Compound; Symmetry; Case; Functional; Remark; Result
KZrPS5; C2/m; -; r2SCAN+rVV10 shifted to the HSE06 gap; -; "refractive index at long wavelengths 2.24; electronic permittivity 5.04; refractive index at 589 nm 2.39; birefringence at long wavelengths 0.152; birefringence at 589 nm 0.218; Abbe number 9.4"
MnTeO3; P2_1/c, no. 14; -; mTASK; not the ground state; net moment 1.0 μB per atom
LaAs2; P2_1/c, no. 14; C_As defect, Wyck. 4e, frac. coords [0.28, 0.62, 0.45]; r2SCAN+rVV10 with HSE06 band edges; -; "transition level above valence band (+1/0) 0.12 eV; transition level below conduction band (+1/0) 0.28 eV; transition level above valence band (0/-1) 0.22 eV; transition level below conduction band (0/-1) 0.18 eV"
La3SbO7; Cmcm, no. 63; -; r2SCAN; -; "energy above hull 5 meV/atom; cohesive energy 6.26 eV/atom; density 6.41 g/cm³; formation energy with spin-orbit coupling -3.150 eV/atom"
MgHf5Rh6; Immm, no. 71; -; r2SCAN; -; calculated band gap with spin-orbit coupling 0.00 eV
NaCr2CmO8; I-4m2, no. 119; -; r2SCAN; -; "electrons per atom (filled shells, Cr 3d) 3.9; band centre from the valence band top (filled shells, Cr 3d) -4.10 eV; electrons per atom (filled shells, Cm 6d) 1.1; band centre from the valence band top (filled shells, Cm 6d) -3.24 eV; electrons per atom (filled shells, Cm 5f) 7.1; band centre from the valence band top (filled shells, Cm 5f) -0.52 eV"
crystalline V3Ti/a-ZrO2 gate stack; -; -; r2SCAN; a learned potential made the glass; "work function of the parted electrode 4.387 eV; unrelaxed work of separation 4.530 J/m²"
3R graphite (C); -; -; r2SCAN+rVV10; -; "colour CIELAB (L*) 56; colour CIELAB (a*) 1; colour CIELAB (b*) 1; colour CIELAB (C*) 1"
BeInAlTeSe3; P1, no. 1; -; PBEsol; without LO-TO splitting; top optical phonon 479 cm⁻¹
SrCaTeSe; R3m, no. 160; p-type conduction; HSE06 + spin-orbit coupling; -; "Seebeck coefficient at 300 K (doping 1e+18 per cm³) 389 μV/K; Seebeck coefficient at 300 K (doping 1e+19 per cm³) 202 μV/K; Seebeck coefficient at 300 K (doping 1e+20 per cm³) 76 μV/K; Seebeck coefficient at 300 K (doping 1e+21 per cm³) 30 μV/K"
BaCu2Ga3; P6/mmm, no. 191; -; r2SCAN; -; "colour CIELAB (L*) 85; colour CIELAB (a*) -1; colour CIELAB (b*) 10; colour CIELAB (C*) 10"
Lu2GeO5; P2_1/c, no. 14; -; r2SCAN; -; "bulk over shear modulus 2.27; longitudinal sound speed 5.12 km/s; transverse sound speed 2.70 km/s; mean sound speed 3.02 km/s; Debye temperature 384 K; minimum lattice thermal conductivity 1.1 W/(m K)"
film of F-43m GaAs(111)B on R-3m SrUO4(01-12); -; -; r2SCAN+rVV10; -; "work of separation 0.95 J/m²; shortest distance across 1.80 Å; interface dipole 0.54 eV"
BaCa2Si3O9; P-1; F on O's site, site 2i at 0.4 0.11 0.23; r2SCAN with HSE06 band edges; -; "zero phonon line (hole capture at charge -1) 4.45 eV; relaxation energy (hole capture at charge -1) 1.54 eV; mean phonon energy (hole capture at charge -1) 72 meV; lower bound on the Huang Rhys factor (hole capture at charge -1) 21.5; classical barrier to nonradiative capture (hole capture at charge -1) 1.37 eV; emission peak if radiative (hole capture at charge -1) 2.91 eV"
Ni2GaSbO6; R3; at 300 K; r2SCAN+U; -; "median free path (heat carriers) 71 nm; median speed (heat carriers) 3.7 km/s; median lifetime (heat carriers) 17 ps"
Sr2V2O7; C2/m; W on V's site; r2SCAN with HSE06 band edges; -; "unpaired electrons (charge +1) 0.00; unpaired electrons (charge 0) 1"
orthorhombic AgSCN; Pnnm, no. 58; -; r2SCAN; -; highest polar longitudinal frequency 2179 cm-1
Mg2Mn3O8; R3m, no. 160; -; r2SCAN+U; -; "energy above hull 62 meV/atom; density 4.06 g/cm³"
Sc3Zn2In3; P-62m; -; r2SCAN; -; "wavelength (dip in reflectance) 440 nm; reflectance (dip in reflectance) 43 %"
monoclinic HfO2; P21/c; Ba on Hf's site next to Sn on Hf's site; PBE0; "the host may rearrange around Ba_Hf–Sn_Hf(0); the host may rearrange around Ba_Hf(0)"; binding energy (positive if they attract) (Ba_Hf(0) + Sn_Hf(0) → Ba_Hf–Sn_Hf(0)) 0.63 eV
CuIn2AsS2; I-4m2; -; r2SCAN + spin-orbit coupling; The undoped crystal's own electrons and holes change the coefficient by 10 μV/K or more up to 10¹⁹ per cm³ at 300 K, up to 10²⁰ at 600 K and up to 10²⁰ at 900 K, and the second set's often at heavier doping and lower temperature too. Those values, of which some even have their sign reversed, hang on the overlap, and on giving electrons and holes the same relaxation time. r2SCAN can close a real gap; "undoped conductivity over relaxation time (a, 300 K) 0.66 ×10¹⁸ per Ω m s; undoped conductivity over relaxation time (a, 600 K) 1.9 ×10¹⁸ per Ω m s; undoped conductivity over relaxation time (a, 900 K) 3.7 ×10¹⁸ per Ω m s; undoped conductivity over relaxation time (c, 600 K) 2.6 ×10¹⁸ per Ω m s; undoped conductivity over relaxation time (c, 900 K) 4.6 ×10¹⁸ per Ω m s"
Gd2CBr; P63/mmc; -; r2SCAN; -; "colour CIELAB (L*) 55; colour CIELAB (a*) 5; colour CIELAB (b*) -9; colour CIELAB (C*) 10"
RbNaSc2S4; P-6m2, no. 187; -; r2SCAN; without LO-TO splitting; top optical phonon 378 cm⁻¹
Pd(001)/NaF(001) stack; -; -; r2SCAN+rVV10; this method failed a lab check: a work of adhesion's change between two substrates; "work of separation 0.480 J/m²; work of adhesion (at most twice the metal's surface energy) 0.480 J/m²; contact angle 140 degrees"
Fe3Co2Pt4; C2/m, no. 12; -; r2SCAN; -; energy of formation -0.3 eV per atom
Sr5Mn2N6; C2/c, no. 15; -; r2SCAN; -; energy of formation -0.9 eV per atom
Zn2GaAl3; C2/m, no. 12; -; r2SCAN; -; volume 16 Å³ per atom
delafossite CuFeO2; R-3m; -; DFT (HSE06); -; band gap of the HSE06 run from which G0W0 starts 1.76 eV
InAlP2(001) surface; I-42d, no. 122; top layer a half-occupied layer of InAl, then 2 P, from the bulk band edges; HSE06; -; surface ionization energy 5.4 eV
chalcopyrite ZnGeP2; -; p-type conduction; r2SCAN + spin-orbit coupling; -; "Seebeck coefficient at 300 K (doping 1e+18 per cm³) 469 μV/K; Seebeck coefficient at 300 K (doping 1e+19 per cm³) 286 μV/K; Seebeck coefficient at 300 K (doping 1e+20 per cm³) 142 μV/K; Seebeck coefficient at 300 K (doping 1e+21 per cm³) 42 μV/K"
Mg12Ni23VO36; Cm; -; r2SCAN+U; -; energy of formation -1.9 eV per atom
InGaPAs; P3m1, no. 156; under biaxial strain of +0.8% in the (10-10) plane; r2SCAN-L; -; calculated smallest direct gap 0.168 eV